Computed values

Mg3WPt12 (space group P4/mmm) by r2SCAN -> unit cell volume (16 atoms) 243.2 Å³, volume per atom 15.20 Å³
NiTiSiO5 (space group Cc) by r2SCAN+U -> cell volume (32 atoms) 358.1 Å³
PrOs4B4 (space group P4_2/n) by r2SCAN -> unit cell volume (Z = 2) 230.9 Å³
SrPbSn2O6 (space group Pmn2_1) by SevenNet-l3i5 (machine-learned potential) -> unit cell volume (Z = 2) 278.2 Å³, volume per atom 13.91 Å³
Ni5CuSb2 (space group Amm2) by PBE -> volume of the conventional unit cell 212.7 Å³, number of atoms in the cell 16
Pb3Zn3Se5Te (space group P3m1) by HSE06 -> unit-cell volume 376.5 Å³, number of formula units Z 1, volume per atom 31.37 Å³
BaAg2SiTe4 (space group I222) by r2SCAN -> volume of the conventional unit cell 521.6 Å³, number of atoms in the cell 16
Hf2ZrTiH4 (space group Cmmm) by r2SCAN -> conventional cell volume 191.5 Å³, number of formula units Z 2
Ni2CuIn3 (space group P-3m1) by PBEsol -> volume of the conventional unit cell 91.86 Å³, number of formula units Z 1
Li12Mg3Si4 (space group I-43d) by r2SCAN -> unit cell volume 1216 Å³, number of formula units Z 4
Ba9Bi2AsO3 (space group P-3m1) by r2SCAN -> unit cell volume 470.9 Å³, number of formula units Z 1
BeZnSn2As4 (space group I-4) by PET-MAD-S 1.6 (machine-learned potential) -> volume of the conventional unit cell 380.0 Å³, number of formula units Z 2
BaGa3Cd (space group I4mm) by HISS -> volume of the unit cell 239.2 Å³, number of formula units Z 2, volume per atom 23.92 Å³
Tl3Fe5O9 (space group P-1) by r2SCAN -> unit cell volume 225.8 Å³, number of formula units Z 1
SrNiCuZn (space group R3m) by r2SCAN -> unit cell volume (hexagonal axes, 12 atoms) 238.4 Å³, volume per atom 19.86 Å³
Ba2ZnHg3Al2Ge2 (space group C2) by PET-OMat-S (machine-learned potential) -> unit cell volume (20 atoms) 506.5 Å³